First-principles data

Compound	Symmetry	Functional	Average interlayer spacing [Å]
GeAsSe	C2/m	HSE06+D3	5.829